First-principles data

## AgMg2Pd [P4/mmm, #123]
LDA results
volume of the unit cell (Z = 1): 63.72 Å³

## AuCuPdSn [I-4m2, #119]
r²SCAN+SOC results
cell volume (Z = 2): 129.9 Å³
volume per atom: 16.24 Å³